Computed values

orthorhombic Y3Mg2Zn9 in Immm, No. 71 was studied in r2SCAN+rVV10, where its conventional cell volume equals 510.4 Å³ and its number of formula units Z equals 2.

tetragonal SrCaIn2Al2Se8 in P422, No. 89 was studied in DFT-r2SCAN, where its conventional cell volume equals 393.0 Å³ and its number of formula units Z equals 1.

rhombohedral Hg2Zn3S4Se in R3m, No. 160 was studied in PET-MAD-S 1.6 (machine-learned potential), where its conventional cell volume (hexagonal axes, 30 atoms) equals 678.9 Å³.

tetragonal HfZn8 in I4/mmm, No. 139 was studied in MACE-MPA-0 (machine-learned potential), where its conventional cell volume (Z = 2) equals 278.8 Å³.

trigonal InSc2N3 in P3m1, No. 156 was studied in PET-OMAD-S (machine-learned potential), where its conventional cell volume (6 atoms) equals 87.57 Å³.

Within DFT-PBEsol, cubic GaZnSb in F-43m, No. 216 is found to have a conventional cell volume (Z = 4) of 271.7 Å³ and a volume per atom of 22.64 Å³.

monoclinic Ca3CoHfO6 in C2/c, No. 15 was studied in r2SCAN+U+rVV10, where its conventional cell volume equals 561.4 Å³ and its number of atoms in the cell equals 44.

Within vdW-DF2, hexagonal BaCuAs in P-6m2, No. 187 is found to have a conventional cell volume (3 atoms) of 83.83 Å³ and a volume per atom of 27.94 Å³.

Within DFT-r2SCAN, tetragonal Ru4AlSi3 in I4/mmm, No. 139 is found to have a conventional cell volume of 199.4 Å³ and a number of atoms in the cell of 16.

orthorhombic EuPdCd in Pnma, No. 62 was studied in DFT-r2SCAN, where its conventional cell volume (12 atoms) equals 280.1 Å³ and its volume per atom equals 23.34 Å³.

Within PET-OMat-S (machine-learned potential), hexagonal Sc4InAl in P-6m2, No. 187 is found to have a conventional cell volume of 134.1 Å³ and a number of formula units Z of 1.

Within optB88-vdW, HfAlC2 in R-3m is found to have a conventional cell volume (hexagonal axes) of 135.9 Å³ and a number of atoms in the cell of 12.

Within DFT-PBEsol, monoclinic Au4Mg2SiGeS6Se2 in Cm, No. 8 (remark: doubtful: it relaxed to a cell whose proportions differ from the given one's by over 8%) is found to have a conventional cell volume of 691.0 Å³ and a number of atoms in the cell of 32.

Within DFT (LDA), orthorhombic WMoGeSi3 in Amm2, No. 38 is found to have a conventional cell volume (12 atoms) of 161.8 Å³.

orthorhombic CaRhSn2 in Cmcm, No. 63 was studied in DFT-r2SCAN, where its conventional cell volume (Z = 4) equals 355.5 Å³ and its volume per atom equals 22.22 Å³.

Within DFT-r2SCAN, monoclinic Ba2LaTaO6 in C2/m, No. 12 is found to have a conventional cell volume (Z = 2) of 323.8 Å³.

Within DFT-r2SCAN, triclinic Hf2Ta4Rh5Ir2Sb7 in P1, No. 1 is found to have a conventional cell volume (20 atoms) of 414.6 Å³.

tetragonal VOBr in I4/m, No. 87 was studied in DFT-PBE, where its conventional cell volume (Z = 8) equals 419.8 Å³ and its volume per atom equals 17.49 Å³.

monoclinic Fe8Pt2NiPd in C2/m, No. 12 was studied in PET-OMat-S (machine-learned potential), where its conventional cell volume equals 308.9 Å³ and its number of formula units Z equals 2.

Within DFT-PBEsol, orthorhombic GaAl2N3 in Cmc2_1, No. 36 is found to have a conventional cell volume of 258.2 Å³ and a number of formula units Z of 4.

orthorhombic Sc3Ir2Si3 in Cmcm, No. 63 was studied in DFT-r2SCAN, where its conventional cell volume equals 534.1 Å³ and its number of formula units Z equals 4.

rhombohedral Cs2B2ZrO6 in R-3m, No. 166 was studied in MACE-MPA-0 (machine-learned potential), where its conventional cell volume (hexagonal axes, 33 atoms) equals 587.7 Å³ and its volume per atom equals 17.81 Å³.

LiAs3O8 in C2/m was studied in DFT-r2SCAN, where its conventional cell volume (24 atoms) equals 276.5 Å³.

Within DFT-r2SCAN, Cu3Nb2O8 in P-1 is found to have a conventional cell volume (13 atoms) of 149.8 Å³.

Within DFT-r2SCAN, Y6Se2S3 in C2/m is found to have a conventional cell volume of 522.3 Å³ and a number of formula units Z of 2.

Within DFT-PBEsol, tetragonal WSiC2 in I-42d, No. 122 is found to have a conventional cell volume (16 atoms) of 185.2 Å³.

Within DFT-PBEsol, YCrO3 in Pnma (remark: not the ground state) is found to have a conventional cell volume of 215.1 Å³, a number of atoms in the cell of 20 and a volume per atom of 10.75 Å³.

CaScAl6 in P4/mmm was studied in N12, where its conventional cell volume equals 146.4 Å³, its number of atoms in the cell equals 8 and its volume per atom equals 18.30 Å³.

Within DFT-r2SCAN, tetragonal SrAuAl in I4_1md, No. 109 is found to have a conventional cell volume of 314.6 Å³ and a number of atoms in the cell of 12.

tetragonal Cu3Zn in I4/mmm, No. 139 was studied in DFT-r2SCAN, where its conventional cell volume (Z = 2) equals 95.28 Å³.

Within rev-vdW-DF2, rhombohedral K2La2Se3 in R-3m, No. 166 is found to have a conventional cell volume (hexagonal axes, Z = 3) of 743.8 Å³.

orthorhombic Ca6SiGeO2 in Imm2, No. 44 was studied in MACE-MPA-0 (machine-learned potential), where its conventional cell volume (20 atoms) equals 432.7 Å³.